[r²SCAN+rVV10] tetragonal Si9Sb [I-4m2]: unit cell volume (Z = 2) = 423.4 Å³
[r²SCAN+rVV10] orthorhombic lithium indium diselenide [Pmc21]: unit cell volume = 206.6 Å³, number of formula units Z = 2
[PET-OMAD-S+D3(BJ) (machine-learned potential)] rhombohedral tungsten disulfide: unit cell volume (hexagonal axes, Z = 3) = 148.1 Å³, volume per atom = 16.45 Å³
[hybrid DFT (HSE06)] Mg3In2O6 [R3m]: unit cell volume (hexagonal axes) = 419.6 Å³, number of atoms in the cell = 33, volume per atom = 12.71 Å³